## KAg2NpBr8 [P-1]
r2SCAN+U results
magnitude of the Np spin magnetic moment with spin-orbit coupling: 2.84 μB

## C10H40Mn2N10S6Sn2 [P-1]
r2SCAN+rVV10 results
magnitude of the Mn spin magnetic moment with spin-orbit coupling: 4.24 μB